First-principles data

crystal & functional & remark & result \\
\hline
Fe$_{0.43}$Co$_{0.34}$Ta$_{0.08}$B$_{0.15}$ glass & DFT-r2SCAN & a learned potential made the glass & harmonic heat capacity (100 K) 0.199 J/(g K); harmonic heat capacity (150 K) 0.275 J/(g K); harmonic heat capacity (200 K) 0.320 J/(g K); harmonic heat capacity (250 K) 0.347 J/(g K); harmonic heat capacity (300 K) 0.364 J/(g K); harmonic heat capacity (400 K) 0.384 J/(g K) \\
amorphous Ge$_{0.35}$Sb$_{0.08}$Se$_{0.57}$ & r2SCAN+rVV10 & a learned potential made the glass & harmonic heat capacity (100 K) 0.220 J/(g K); harmonic heat capacity (150 K) 0.261 J/(g K); harmonic heat capacity (200 K) 0.280 J/(g K); harmonic heat capacity (250 K) 0.290 J/(g K); harmonic heat capacity (300 K) 0.296 J/(g K); harmonic heat capacity (400 K) 0.302 J/(g K) \\
amorphous Si$_{0.6}$La$_{0.26}$Al$_{0.14}$O$_{1.8}$ & r2SCAN+rVV10 & a learned potential made the glass & harmonic heat capacity (100 K) 0.215 J/(g K); harmonic heat capacity (150 K) 0.321 J/(g K); harmonic heat capacity (200 K) 0.407 J/(g K); harmonic heat capacity (250 K) 0.477 J/(g K); harmonic heat capacity (300 K) 0.534 J/(g K); harmonic heat capacity (400 K) 0.618 J/(g K) \\
amorphous Pb$_{0.36}$La$_{0.14}$Te$_{0.5}$O$_{1.57}$ & r2SCAN+rVV10 & a learned potential made the glass & harmonic heat capacity (500 K) 0.323 J/(g K); harmonic heat capacity (600 K) 0.330 J/(g K) \\
amorphous Ge$_{0.24}$Sb$_{0.08}$Te$_{0.68}$ & r2SCAN+rVV10 & a learned potential made the glass & harmonic heat capacity (100 K) 0.177 J/(g K); harmonic heat capacity (150 K) 0.197 J/(g K); harmonic heat capacity (200 K) 0.206 J/(g K); harmonic heat capacity (250 K) 0.210 J/(g K); harmonic heat capacity (300 K) 0.213 J/(g K); harmonic heat capacity (400 K) 0.215 J/(g K) \\
amorphous Si$_{0.71}$P$_{0.18}$Y$_{0.11}$O$_{2.035}$ & r2SCAN+rVV10 & a learned potential made the glass & harmonic heat capacity (100 K) 0.256 J/(g K); harmonic heat capacity (150 K) 0.392 J/(g K); harmonic heat capacity (200 K) 0.505 J/(g K); harmonic heat capacity (250 K) 0.599 J/(g K); harmonic heat capacity (300 K) 0.677 J/(g K); harmonic heat capacity (400 K) 0.797 J/(g K) \\
amorphous Sn62Al38 oxide & r2SCAN+rVV10 & a learned potential made the glass & harmonic heat capacity (100 K) 0.161 J/(g K); harmonic heat capacity (150 K) 0.256 J/(g K); harmonic heat capacity (200 K) 0.335 J/(g K); harmonic heat capacity (250 K) 0.397 J/(g K); harmonic heat capacity (300 K) 0.444 J/(g K); harmonic heat capacity (400 K) 0.505 J/(g K) \\
amorphous silicon calcium oxynitride (Ca/(Si+Ca) = 0.29, N/(N+O) = 0.66) & r2SCAN+rVV10 & a learned potential made the glass & harmonic heat capacity (100 K) 0.227 J/(g K); harmonic heat capacity (150 K) 0.376 J/(g K); harmonic heat capacity (200 K) 0.504 J/(g K); harmonic heat capacity (250 K) 0.611 J/(g K); harmonic heat capacity (300 K) 0.699 J/(g K); harmonic heat capacity (400 K) 0.828 J/(g K) \\
amorphous Ga30As5S65 & r2SCAN+rVV10 & a learned potential made the glass & harmonic heat capacity (500 K) 0.525 J/(g K); harmonic heat capacity (600 K) 0.532 J/(g K) \\
amorphous Hf$_{0.59}$Al$_{0.18}$Zr$_{0.18}$Ti$_{0.05}$O$_{1.91}$ & r2SCAN+rVV10 & a learned potential made the glass & harmonic heat capacity (500 K) 0.402 J/(g K); harmonic heat capacity (600 K) 0.417 J/(g K) \\
amorphous Zr$_{0.45}$Ti$_{0.27}$Ta$_{0.21}$Lu$_{0.07}$O$_{2.07}$ & r2SCAN+rVV10 & a learned potential made the glass & harmonic heat capacity (100 K) 0.162 J/(g K); harmonic heat capacity (150 K) 0.253 J/(g K); harmonic heat capacity (200 K) 0.324 J/(g K); harmonic heat capacity (250 K) 0.377 J/(g K); harmonic heat capacity (300 K) 0.416 J/(g K); harmonic heat capacity (400 K) 0.466 J/(g K) \\
amorphous Sb$_{0.21}$Te$_{0.18}$S$_{0.61}$ & r2SCAN+rVV10 & a learned potential made the glass & harmonic heat capacity (100 K) 0.233 J/(g K); harmonic heat capacity (150 K) 0.284 J/(g K); harmonic heat capacity (200 K) 0.313 J/(g K); harmonic heat capacity (250 K) 0.329 J/(g K); harmonic heat capacity (300 K) 0.339 J/(g K); harmonic heat capacity (400 K) 0.350 J/(g K) \\
Fe$_{0.74}$Mo$_{0.1}$B$_{0.16}$ glass & DFT-r2SCAN & a learned potential made the glass & harmonic heat capacity (100 K) 0.221 J/(g K); harmonic heat capacity (150 K) 0.310 J/(g K); harmonic heat capacity (200 K) 0.363 J/(g K); harmonic heat capacity (250 K) 0.395 J/(g K); harmonic heat capacity (300 K) 0.415 J/(g K); harmonic heat capacity (400 K) 0.438 J/(g K) \\
amorphous Y39Hf31Zr30 oxynitride with 29% N & r2SCAN+rVV10 & a learned potential made the glass & harmonic heat capacity (100 K) 0.148 J/(g K); harmonic heat capacity (150 K) 0.223 J/(g K); harmonic heat capacity (200 K) 0.281 J/(g K); harmonic heat capacity (250 K) 0.322 J/(g K); harmonic heat capacity (300 K) 0.352 J/(g K); harmonic heat capacity (400 K) 0.389 J/(g K) \\
amorphous In$_{0.08}$Se$_{0.56}$S$_{0.36}$ & r2SCAN+rVV10 & a learned potential made the glass & harmonic heat capacity (100 K) 0.252 J/(g K); harmonic heat capacity (150 K) 0.303 J/(g K); harmonic heat capacity (200 K) 0.331 J/(g K); harmonic heat capacity (250 K) 0.347 J/(g K); harmonic heat capacity (300 K) 0.357 J/(g K); harmonic heat capacity (400 K) 0.368 J/(g K) \\
amorphous Ge$_{0.08}$Te$_{0.27}$Se$_{0.65}$ & r2SCAN+rVV10 & a learned potential made the glass & harmonic heat capacity (500 K) 0.268 J/(g K); harmonic heat capacity (600 K) 0.269 J/(g K) \\
amorphous Ta$_{0.58}$Bi$_{0.34}$Ti$_{0.08}$O$_{2.12}$ & r2SCAN+rVV10 & a learned potential made the glass & harmonic heat capacity (500 K) 0.326 J/(g K); harmonic heat capacity (600 K) 0.337 J/(g K) \\
amorphous Ta$_{0.8}$Hf$_{0.14}$Al$_{0.06}$O$_{2.37}$ & r2SCAN+rVV10 & a learned potential made the glass & harmonic heat capacity (100 K) 0.129 J/(g K); harmonic heat capacity (150 K) 0.187 J/(g K); harmonic heat capacity (200 K) 0.233 J/(g K); harmonic heat capacity (250 K) 0.269 J/(g K); harmonic heat capacity (300 K) 0.295 J/(g K); harmonic heat capacity (400 K) 0.331 J/(g K) \\
Cu$_{0.55}$Fe$_{0.21}$Al$_{0.19}$P$_{0.05}$ glass & DFT-r2SCAN & a learned potential made the glass; some cells are partly ordered & harmonic heat capacity (100 K) 0.266 J/(g K); harmonic heat capacity (150 K) 0.350 J/(g K); harmonic heat capacity (200 K) 0.393 J/(g K); harmonic heat capacity (250 K) 0.417 J/(g K); harmonic heat capacity (300 K) 0.432 J/(g K); harmonic heat capacity (400 K) 0.447 J/(g K) \\
amorphous Sb$_{0.41}$Te$_{0.31}$Se$_{0.28}$ & r2SCAN+rVV10 & a learned potential made the glass & harmonic heat capacity (100 K) 0.183 J/(g K); harmonic heat capacity (150 K) 0.203 J/(g K); harmonic heat capacity (200 K) 0.211 J/(g K); harmonic heat capacity (250 K) 0.216 J/(g K); harmonic heat capacity (300 K) 0.218 J/(g K); harmonic heat capacity (400 K) 0.220 J/(g K) \\
amorphous Si-H (22 at.% H, balance Si, density 2.140 g/cm³) & r2SCAN+rVV10 & a learned potential made the glass & harmonic heat capacity (100 K) 0.308 J/(g K); harmonic heat capacity (150 K) 0.479 J/(g K); harmonic heat capacity (200 K) 0.618 J/(g K); harmonic heat capacity (250 K) 0.721 J/(g K); harmonic heat capacity (300 K) 0.795 J/(g K); harmonic heat capacity (400 K) 0.888 J/(g K) \\
Ni$_{0.5}$W$_{0.24}$Ta$_{0.14}$B$_{0.12}$ glass & DFT-r2SCAN & a learned potential made the glass & harmonic heat capacity (100 K) 0.139 J/(g K); harmonic heat capacity (150 K) 0.180 J/(g K); harmonic heat capacity (200 K) 0.202 J/(g K); harmonic heat capacity (250 K) 0.216 J/(g K); harmonic heat capacity (300 K) 0.224 J/(g K); harmonic heat capacity (400 K) 0.234 J/(g K) \\
amorphous Al$_{0.67}$Zr$_{0.27}$Nb$_{0.06}$O$_{1.695}$ & r2SCAN+rVV10 & a learned potential made the glass & harmonic heat capacity (100 K) 0.194 J/(g K); harmonic heat capacity (150 K) 0.329 J/(g K); harmonic heat capacity (200 K) 0.445 J/(g K); harmonic heat capacity (250 K) 0.538 J/(g K); harmonic heat capacity (300 K) 0.609 J/(g K); harmonic heat capacity (400 K) 0.705 J/(g K) \\
amorphous Ge18Se70Te12 & r2SCAN+rVV10 & a learned potential made the glass & harmonic heat capacity (100 K) 0.210 J/(g K); harmonic heat capacity (150 K) 0.248 J/(g K); harmonic heat capacity (200 K) 0.267 J/(g K); harmonic heat capacity (250 K) 0.277 J/(g K); harmonic heat capacity (300 K) 0.283 J/(g K); harmonic heat capacity (400 K) 0.290 J/(g K) \\
amorphous Ge–Te–Se (50 at.% Ge, 25 at.% Te and 25 at.% Se) & r2SCAN+rVV10 & a learned potential made the glass & harmonic heat capacity (500 K) 0.279 J/(g K); harmonic heat capacity (600 K) 0.281 J/(g K) \\
amorphous La$_{0.39}$Hf$_{0.33}$Zr$_{0.28}$O$_{1.805}$ & r2SCAN+rVV10 & a learned potential made the glass & harmonic heat capacity (500 K) 0.381 J/(g K); harmonic heat capacity (600 K) 0.391 J/(g K) \\
amorphous Si91La9 oxide & r2SCAN+rVV10 & a learned potential made the glass; the cells have voids & harmonic heat capacity (100 K) 0.241 J/(g K); harmonic heat capacity (150 K) 0.371 J/(g K); harmonic heat capacity (200 K) 0.480 J/(g K); harmonic heat capacity (250 K) 0.571 J/(g K); harmonic heat capacity (300 K) 0.648 J/(g K); harmonic heat capacity (400 K) 0.764 J/(g K) \\
amorphous Al76Hf12Si12 oxide & r2SCAN+rVV10 & a learned potential made the glass & harmonic heat capacity (100 K) 0.180 J/(g K); harmonic heat capacity (150 K) 0.311 J/(g K); harmonic heat capacity (200 K) 0.426 J/(g K); harmonic heat capacity (250 K) 0.521 J/(g K); harmonic heat capacity (300 K) 0.596 J/(g K); harmonic heat capacity (400 K) 0.701 J/(g K) \\
amorphous Si52Al48 oxynitride with 16% N & r2SCAN+rVV10 & a learned potential made the glass & harmonic heat capacity (100 K) 0.230 J/(g K); harmonic heat capacity (150 K) 0.392 J/(g K); harmonic heat capacity (200 K) 0.534 J/(g K); harmonic heat capacity (250 K) 0.653 J/(g K); harmonic heat capacity (300 K) 0.751 J/(g K); harmonic heat capacity (400 K) 0.895 J/(g K) \\
amorphous As36Ga6Te58 & r2SCAN+rVV10 & a learned potential made the glass & harmonic heat capacity (100 K) 0.184 J/(g K); harmonic heat capacity (150 K) 0.209 J/(g K); harmonic heat capacity (200 K) 0.220 J/(g K); harmonic heat capacity (250 K) 0.226 J/(g K); harmonic heat capacity (300 K) 0.229 J/(g K); harmonic heat capacity (400 K) 0.233 J/(g K) \\
amorphous Si$_{0.29}$B$_{0.27}$Al$_{0.25}$Ge$_{0.19}$O$_{1.74}$ & r2SCAN+rVV10 & a learned potential made the glass & harmonic heat capacity (100 K) 0.264 J/(g K); harmonic heat capacity (150 K) 0.401 J/(g K); harmonic heat capacity (200 K) 0.517 J/(g K); harmonic heat capacity (250 K) 0.614 J/(g K); harmonic heat capacity (300 K) 0.695 J/(g K); harmonic heat capacity (400 K) 0.817 J/(g K) \\
amorphous Sn47Zn30Zr23 oxide & r2SCAN+rVV10 & a learned potential made the glass & harmonic heat capacity (500 K) 0.490 J/(g K); harmonic heat capacity (600 K) 0.505 J/(g K) \\